DFT results

monoclinic Ac₂(CN₂)S₂ (No. 12) by r2SCAN → rms displacement of Ac along the a axis at 298 K 0.083 angstrom, b-axis RMS displacement of Ac at 298 K 0.086 angstrom, rms thermal displacement of Ac atoms parallel to c at 298 K 0.089 angstrom, rms displacement of C along the a axis at 298 K 0.082 angstrom, b-axis RMS displacement of C at 298 K 0.099 angstrom, rms thermal displacement of C atoms parallel to c at 298 K 0.092 angstrom
orthorhombic CsCeCuS₃ (No. 63), p-type carriers by r2SCAN + SOC (remark: The undoped crystal's own electrons and holes change the coefficient by 10 μV/K or more up to 10¹⁸ per cm³ at 600 K and up to 10¹⁹ at 900 K, and the second set's often at heavier doping and lower temperature too. Those values hang on the gap, and on giving electrons and holes the same relaxation time. r2SCAN usually makes a gap too narrow) → thermopower at 600 K for a doping level of 1e+18 cm⁻³ 636 uV/K, thermopower at 600 K for a doping level of 1e+19 cm⁻³ 515 uV/K, thermopower at 600 K for a doping level of 1e+20 cm⁻³ 323 uV/K, thermopower at 600 K for a doping level of 1e+21 cm⁻³ 152 uV/K
monoclinic C₁₀H₁₄ClN₅O₄ (No. 11) by r2SCAN+rVV10 → shortest H–N bond length 1.03 angstrom, shortest C–H bond length 1.08 angstrom, shortest C–O bond length 1.25 angstrom, shortest C–N bond length 1.34 angstrom, shortest H–Cl bond length 2.13 angstrom
orthorhombic CrNiB₃ (No. 63) by r2SCAN → shear modulus G 166 GPa, elastic modulus 410 GPa, Poisson coefficient 0.23, density ρ 6.08 g cm⁻³, bulk modulus B 253 GPa, A^U 0.17